With LDA, we obtain for a (100) film of WMo (about 8 Å thick, with Nb for the outermost Mo) a density of states within about 0.2 eV of the Fermi level of 0.932 states/eV per atom.

With phonons at Γ and the response to a field (r²SCAN), we obtain for RuP4 (ruthenium tetraphosphide) (P4_12_12) (temperature: 600, bands: hse06, carriers: holes, doping: 19) a static permittivity, as AMSET was given it of 19.3 and a polar phonon's effective energy of 36 meV.

Calculations on crystalline Hf3Mo on amorphous Al2O3 with r²SCAN with HSE06 band edges (remark: a learned potential made the glass; doubtful) yield a hole barrier of 4.825 eV.

Calculations on amorphous germanium-antimony-tellurium (25 at.% Ge, 40 at.% Sb and 35 at.% Te) with r²SCAN+rVV10 (remark: a learned potential made the glass; this method failed its lab check; its conductivities tend to be low) yield a Allen-Feldman thermal conductivity at 300 K of 0.154 W/(m K) and a thermal diffusivity at 300 K of 0.122 mm²/s.

With rev-vdW-DF2, we obtain for Sr2SnSe5 (P21212) a calculated least direct gap of 0.90 eV.

Calculations on MgC2 (magnesium acetylide) (P4_2/mnm) (+1% biaxial strain parallel to (001)) with GGA-PBEsol yield a lowest optical phonon at the zone centre (negative if imaginary) of -97.96 cm⁻¹, a mean electronic relative permittivity of 4.232, a long-wavelength refractive index (mean over directions) of 2.057 and a birefringence (extraordinary less ordinary index) of -0.171.

With r²SCAN, we obtain for MoPt9Zn2 (P4/mmm) a mean Bader basin volume (Mo) of 12.0 Å³, a mean Bader basin volume (Pt) of 16.4 Å³ and a mean Bader basin volume (Zn) of 9.9 Å³.

With HSE, we obtain for Ti3Ni2Zn3 (P-62m) (on the lattice of Ti3Ni2Au3) a density of states within about 0.2 eV of the Fermi level of 0.615 states/eV per atom.

With r²SCAN, we obtain for BaMnAgP (P4/nmm) a field gradient Vzz (Ba) of -9.31 ×10²¹ V/m², a field gradient's asymmetry (Ba) of 0.00, a quadrupole coupling size (Ba) of 53.1 MHz, a highest NQR line (Ba) of 26.6 MHz, a field gradient Vzz (Mn) of 1.63 ×10²¹ V/m² and a field gradient's asymmetry (Mn) of 0.00.

Calculations on In4AsBi3 (P-43m) with HSE yield a bulk modulus of 40 GPa.

With PET-MAD-S 1.6 (machine-learned potential), we obtain for SnCd4Se2Te3 (R3m) a lowest optical phonon at the zone centre (negative if imaginary) of 30.82 cm⁻¹.

With r²SCAN, we obtain for BiB2O4(OH) (P3_1) a largest Pockels coefficient of 7.16 pm/V, a largest n3r of 55.8 pm/V and a largest n3r over the permittivity along the field of 2.95 pm/V.

Calculations on CuInW2O8 (C2/c) with r²SCAN yield an energy above hull of 0.0 meV/atom, a cohesive energy of 5.75 eV/atom, a density of 8.06 g/cm³ and a formation energy with spin-orbit coupling of -1.990 eV/atom.

Calculations on La6YAg5 (Cmmm) with r²SCAN yield a states at the Fermi level per eV per atom of its element (La 5d) of 1.03, a states at the Fermi level per eV per atom of its element (La 4f) of 0.10, a states at the Fermi level per eV per atom of its element (Y 4d) of 0.86 and a states at the Fermi level per eV per atom of its element (Ag 4d) of 0.071.

Calculations on MnC18N5H16O4 (P-1) (uniaxial strain ε = +3% along [001]) with r²SCAN (remark: doubtful) yield a hole mass (harmonic mean over directions) of 1.464 m_e.

Calculations on GeO (I4/m) with rev-vdW-DF2 yield a calculated smallest direct gap of 1.958 eV.